DFT (r2SCAN) gives PtIn (space group C2/m) a theoretical density of 13.65 g/cc, a decomposition energy (negative if stable) of 54 meV/atom, a cohesive energy of 4.61 eV per atom and a DOS at EF of 0.33 per eV per atom.

DFT (r2SCAN) predicts that Hf3CeO8 (space group No. 1) has an rms vibrational amplitude of cerium along a single axis at T = 0 K of 0.029 Å, an rms vibrational amplitude of hafnium along a single axis at T = 0 K of 0.027 Å and an rms vibrational amplitude of oxygen along a single axis at T = 0 K of 0.054 Å.

DFT (r2SCAN) gives GaCo4Mn2Si (space group No. 166) an average Bader charge of Mn of 0.57 e, an average Bader charge of Co of -0.38 e, an average Bader charge of Ga of 0.21 e and an average Bader charge of Si of 0.17 e.

r2SCAN+rVV10 shifted to the HSE06 gap gives C28H24N2S2 (space group No. 2) a theoretical optical absorption onset relative to Eg of 0.19 eV, a photon energy hν at the 10 per micron onset of direct absorption of 2.93 eV, a direct contribution to the absorption coefficient at 589 nm of 0.00 per μm and a photovoltaic efficiency limit of a 0.5 μm film from direct optical transitions of 5.0 %.

In the lab, Nb3S4 (P63/m) shows a superconducting temperature of 4 K (single crystal). DFT (r2SCAN) gives Nb3S4 (space group P63/m) an electron-phonon coupling strength of 0.79, a partial λ of the lowest three phonon branches relative to λ_tot of 24 %, a superconducting Tc of 7.4 K, an anisotropic superconducting transition temperature of 8.6 K, a Tc^McMillan of 8.0 K and an Allen-Dynes superconducting critical temperature of 8.3 K.

DFT (r2SCAN) gives Y3AgAu2In3 (space group P-62m) a single-crystal elastic constant C11 of 144 GPa, a single-crystal elastic constant C12 of 49.4 GPa, a single-crystal elastic constant C13 of 79.0 GPa, a single-crystal elastic constant C33 of 93.0 GPa and a single-crystal elastic constant C44 of 61.9 GPa.

DFT (r2SCAN) predicts that Ba2CuAuO4 (space group P4/mmm) has a single-crystal elastic constant C11 of 153 GPa, a single-crystal elastic constant C12 of 51.4 GPa, a single-crystal elastic constant C13 of 44.9 GPa, a single-crystal elastic constant C33 of 105 GPa, a single-crystal elastic constant C44 of 19.9 GPa and a single-crystal elastic constant C66 of 48.5 GPa.

hybrid DFT (HSE06) gives CrCeK2Se4 (space group No. 10) a theoretical E_gap of 1.30 eV.